Simulation summary

With r²SCAN with HSE06 band edges, we obtain for Zr on La's site in La3Cu3Sb4 (I-43d) (in the growth that favours it most) an energy of formation for net charge +1 with the electron chemical potential at the VBM of 0.39 eV and an energy of formation for net charge 0 with the electron chemical potential at the VBM of 0.92 eV.
With DFT (LDA), we obtain for CHf<sub>2</sub>N (Pmm2) a V/N of 11.5 Å^3/atom.
With SevenNet-l3i5 (machine-learned potential), we obtain for Ca<sub>3</sub>Cd<sub>2</sub>Se<sub>4</sub>Te (Cm) (remark: doubtful: the cell and its end members may not have kept one structure) a ΔH<sub>mix</sub> relative to Ca<sub>5</sub>Se<sub>4</sub>Te (I4/m) and Cd<sub>5</sub>Se<sub>4</sub>Te (I4/m) of 2.152 meV per atom.
Calculations on Ru2Rh (C2/m) with DFT (r2SCAN) yield a spectral extent of optical hyperbolicity of 0.00 eV and an average interband contribution to Im(ε) in the 800–2500 nm range of 74.